Calculated properties

crystal, symmetry, theory, result
In8PtMg2, P4/mmm, r2SCAN meta-GGA, cohesive energy per atom 2.75 eV atom⁻¹; total density of states (TDOS) at E_F 0.37 per eV per atom; γ_band 9.5 mJ/(mol K²); volumetric mass density 7.46 g/cm3; DFT+SOC formation energy -0.174 eV atom⁻¹
Mn2CoSn, Imm2, r2SCAN meta-GGA, cohesive energy per atom 3.64 eV atom⁻¹; total density of states (TDOS) at E_F 0.56 per eV per atom; γ_band 5.32 mJ/(mol K²); volumetric mass density 7.91 g/cm3; DFT+SOC formation energy -0.027 eV atom⁻¹
SnIn3, I4/mmm, r2SCAN meta-GGA, cohesive energy per atom 2.55 eV atom⁻¹; total density of states (TDOS) at E_F 0.45 per eV per atom; γ_band 4.28 mJ/(mol K²); volumetric mass density 7.22 g/cm3; DFT+SOC formation energy 0.063 eV atom⁻¹
Ti3V3Au2, R32, r2SCAN meta-GGA, cohesive energy per atom 4.64 eV atom⁻¹; total density of states (TDOS) at E_F 0.48 per eV per atom; γ_band 9.12 mJ/(mol K²); volumetric mass density 9.19 g/cm3; DFT+SOC formation energy -0.316 eV atom⁻¹
Sn3GaIn12, P4/mmm, r2SCAN meta-GGA, cohesive energy per atom 2.53 eV atom⁻¹; total density of states (TDOS) at E_F 0.45 per eV per atom; γ_band 17.0 mJ/(mol K²); volumetric mass density 7.17 g/cm3; DFT+SOC formation energy 0.060 eV atom⁻¹
ZrNbMn4, C2/m, r2SCAN meta-GGA, cohesive energy per atom 4.27 eV atom⁻¹; total density of states (TDOS) at E_F 0.75 per eV per atom; γ_band 10.62 mJ/(mol K²); volumetric mass density 7.16 g/cm3
Ir3Nb2Ti, Cmmm, r2SCAN meta-GGA, cohesive energy per atom 7.18 eV atom⁻¹; total density of states (TDOS) at E_F 0.83 per eV per atom; γ_band 11.76 mJ/(mol K²); volumetric mass density 14.4 g/cm3; DFT+SOC formation energy -0.684 eV atom⁻¹
Sn3In7, C2/m, r2SCAN meta-GGA, cohesive energy per atom 2.60 eV atom⁻¹; total density of states (TDOS) at E_F 0.41 per eV per atom; γ_band 9.8 mJ/(mol K²); volumetric mass density 6.87 g/cm3; DFT+SOC formation energy 0.060 eV atom⁻¹
SbP5, P21/m, r2SCAN meta-GGA, cohesive energy per atom 3.15 eV atom⁻¹; total density of states (TDOS) at E_F 0.10 per eV per atom; γ_band 1.44 mJ/(mol K²); volumetric mass density 3.55 g/cm3; DFT+SOC formation energy 0.096 eV atom⁻¹
Np2KI6, P-31m, r2SCAN+rVV10, cohesive energy per atom 3.52 eV atom⁻¹; total density of states (TDOS) at E_F 0.63 per eV per atom; γ_band 13.41 mJ/(mol K²); volumetric mass density 5.15 g/cm3; DFT+SOC formation energy -1.277 eV atom⁻¹
Bi2CdU, P4/mmm, r2SCAN+rVV10, cohesive energy per atom 3.30 eV atom⁻¹; total density of states (TDOS) at E_F 0.79 per eV per atom; γ_band 7.44 mJ/(mol K²); volumetric mass density 11.76 g/cm3; DFT+SOC formation energy -0.180 eV atom⁻¹
PbRa2SbO6, Fm-3m, r2SCAN meta-GGA, cohesive energy per atom 4.64 eV atom⁻¹; total density of states (TDOS) at E_F 0.11 per eV per atom; γ_band 2.5 mJ/(mol K²); volumetric mass density 9.10 g/cm3; DFT+SOC formation energy -2.074 eV atom⁻¹
Al3V2Ti4N3, C2/c, r2SCAN meta-GGA, cohesive energy per atom 5.60 eV atom⁻¹; total density of states (TDOS) at E_F 0.39 per eV per atom; γ_band 11.0 mJ/(mol K²); volumetric mass density 4.61 g/cm3
La2Ni3RuAs4, P-4m2, r2SCAN meta-GGA, cohesive energy per atom 4.84 eV atom⁻¹; total density of states (TDOS) at E_F 0.31 per eV per atom; γ_band 7.2 mJ/(mol K²); volumetric mass density 8.17 g/cm3
Zr4HfSc3, Pmn2_1, r2SCAN meta-GGA, cohesive energy per atom 5.14 eV atom⁻¹; total density of states (TDOS) at E_F 1.07 per eV per atom; γ_band 20.24 mJ/(mol K²); volumetric mass density 5.96 g/cm3; DFT+SOC formation energy 0.006 eV atom⁻¹
AlVTa, Imma, r2SCAN meta-GGA, cohesive energy per atom 5.66 eV atom⁻¹; total density of states (TDOS) at E_F 0.65 per eV per atom; γ_band 4.62 mJ/(mol K²); volumetric mass density 9.29 g/cm3; DFT+SOC formation energy -0.257 eV atom⁻¹
PuAsOSe2, Pccm, r2SCAN meta-GGA, cohesive energy per atom 4.41 eV atom⁻¹; total density of states (TDOS) at E_F 0.50 per eV per atom; γ_band 5.90 mJ/(mol K²); volumetric mass density 7.66 g/cm3; DFT+SOC formation energy -1.607 eV atom⁻¹
Rh6RuCr5, Immm, r2SCAN meta-GGA, cohesive energy per atom 4.83 eV atom⁻¹; total density of states (TDOS) at E_F 0.91 per eV per atom; γ_band 25.7 mJ/(mol K²); volumetric mass density 9.98 g/cm3
NiMn3Nb2, P6_3/mmc, r2SCAN meta-GGA, cohesive energy per atom 4.63 eV atom⁻¹; total density of states (TDOS) at E_F 0.95 per eV per atom; γ_band 13.38 mJ/(mol K²); volumetric mass density 7.96 g/cm3
AlCo28, I-43m, r2SCAN meta-GGA, cohesive energy per atom 4.68 eV atom⁻¹; total density of states (TDOS) at E_F 0.62 per eV per atom; γ_band 42.0 mJ/(mol K²); volumetric mass density 8.79 g/cm3
In6Bi, R-3, r2SCAN meta-GGA, cohesive energy per atom 2.37 eV atom⁻¹; total density of states (TDOS) at E_F 0.46 per eV per atom; γ_band 7.63 mJ/(mol K²); volumetric mass density 7.66 g/cm3; DFT+SOC formation energy 0.013 eV atom⁻¹
GaIn5, Cmmm, r2SCAN meta-GGA, cohesive energy per atom 2.43 eV atom⁻¹; total density of states (TDOS) at E_F 0.42 per eV per atom; γ_band 5.94 mJ/(mol K²); volumetric mass density 7.12 g/cm3
Mn4TiHf, R3m, r2SCAN meta-GGA, cohesive energy per atom 4.12 eV atom⁻¹; total density of states (TDOS) at E_F 0.63 per eV per atom; γ_band 8.88 mJ/(mol K²); volumetric mass density 8.29 g/cm3; DFT+SOC formation energy -0.130 eV atom⁻¹
SnGa2In5, P-1, r2SCAN meta-GGA, cohesive energy per atom 2.55 eV atom⁻¹; total density of states (TDOS) at E_F 0.41 per eV per atom; γ_band 7.76 mJ/(mol K²); volumetric mass density 6.93 g/cm3; DFT+SOC formation energy 0.061 eV atom⁻¹